First-principles data

r²SCAN predicts that AgCuCdSiSe4 (I-4) has an elastic constant (C11) of 80.8 GPa, an elastic constant (C12) of 54.7 GPa, an elastic constant (C13) of 52.0 GPa, an elastic constant (C33) of 72.6 GPa, an elastic constant (C44) of 26.0 GPa and an elastic constant (C66) of 27.1 GPa. r²SCAN predicts that Cs$_{3}$Ac(AsO$_{4}$)$_{2}$ (P$\bar{3}$m1, trigonal) has a nearest neighbours (As–O) of 1.66 Å, a nearest neighbours (Ac–O) of 2.48 Å and a nearest neighbours (Cs–O) of 2.83 Å. HSE06 gives Sc$_{4}$IrAu (P4/mmm, tetragonal) (on the lattice of Ti4IrAu) a magnetic moment of 0.56 μB/atom. r²SCAN predicts that Y$_{3}$PtSi$_{3}$ (Imm2, orthorhombic) has a computed band gap with spin-orbit coupling of 0.00 eV. HSE06 gives the point defect S$_{i}$ in AgCu$_{2}$PS$_{4}$ (I$\bar{4}$2m, tetragonal) a transition level above valence band (+1/0) of 0.47 eV, a transition level below conduction band (+1/0) of 2.06 eV, a transition level above valence band (0/-2) of 2.12 eV and a transition level below conduction band (0/-2) of 0.42 eV. r²SCAN predicts that CaPt4Si2 (P42/mnm) has a volume of 16.4 Å³/atom. r²SCAN predicts that WCo$_{3}$ (P$\bar{6}$m2, hexagonal) has a plasma frequency of 4.79 eV, a rms Fermi velocity of 3.36 ×10⁵ m/s, a resistivity times mean free path of 8.68 ×10⁻¹⁶ Ω m², a lowest plasma frequency of 1.92 eV, a highest plasma frequency of 5.71 eV and a resistivity times mean free path along best axis of 6.25 ×10⁻¹⁶ Ω m². r2SCAN+rVV10 predicts that KNaThCl$_{6}$ (P$\bar{3}$1c, trigonal) has a computed least direct gap with spin-orbit coupling of 5.26 eV. r2SCAN+rVV10 gives the (001) face of GeIrS$_{3}$ (P2$_{1}$/m, monoclinic) (terminated by S over S and Ge) an outer atoms move out from slab middle (S) of 0.02 Å. HSE06 predicts that Y$_{2}$Ge$_{2}$O$_{7}$ (C2/m, monoclinic) has a computed band gap of 5.90 eV. r²SCAN predicts that the (001) surface of Li7Ag32AuF40 (P4) (remark: may be polar) has a surface energy of 0.36 J/m2. r2SCAN+rVV10 predicts that tetragonal HfO$_{2}$(100) grown on Si(100), lattice match 2 has a shortest distance across of 1.70 Å and an interface dipole of -2.31 eV.